formula  space group  method  remark  result
SnSc3KS6  P2_1/m  r2SCAN+rVV10  -  volume of the unit cell (22 atoms) 502.3 Å³
Ti7InN2  Fm-3m  MACE-MPA-0 (machine-learned potential)  -  unit cell volume (Z = 4) 585.9 Å³
CdScNaF6  P3  LDA  -  unit cell volume 94.00 Å³; number of atoms in the cell 9
TaCr3Ag2S8  P2/m  r2SCAN  -  cell volume (14 atoms) 269.2 Å³; volume per atom 19.23 Å³
CeVB4  P6/mmm  r2SCAN  -  cell volume 118.2 Å³; number of atoms in the cell 12
BiLi3SeBr4  R3m  r2SCAN+D4  -  conventional cell volume (hexagonal axes, Z = 3) 727.9 Å³; volume per atom 26.96 Å³
InV2B2  Cmmm  SevenNet-0 (machine-learned potential)  doubtful: it relaxed to a cell whose proportions differ from the given one's by over 8%  volume of the unit cell (10 atoms) 115.6 Å³; volume per atom 11.56 Å³
Ga3YN4  P-6m2  MACE-MPA-0 (machine-learned potential)  -  unit cell volume 104.3 Å³; number of atoms in the cell 8
Al5P2As2Sb  Cm  r2SCAN  -  unit-cell volume 461.1 Å³; number of atoms in the cell 20; volume per atom 23.05 Å³
Fe2MnGe3  Cmmm  r2SCAN  -  unit cell volume (12 atoms) 176.6 Å³
ZrTiSi2O8  I-4m2  SevenNet-l3i5 (machine-learned potential)  -  unit-cell volume 256.1 Å³; number of formula units Z 2
Sr3Lu2Fe2Nb2As2N6S  I4mm  r2SCAN  -  cell volume V 592.9 Å³; number of atoms in the cell 36; volume per atom 16.47 Å³
Nb3Ta10  P-1  PET-OMat-S (machine-learned potential)  -  volume of the conventional unit cell 237.5 Å³; number of formula units Z 1; volume per atom 18.27 Å³
PbSnSeTe  P4/mmm  TPSS  -  volume of the conventional unit cell (Z = 1) 125.4 Å³
argutite (GeO2)  -  r2SCAN  -  unit cell volume (Z = 2) 56.08 Å³; volume per atom 9.346 Å³
IrRuO4  P2_1/c  r2SCAN  -  unit cell volume (12 atoms) 115.7 Å³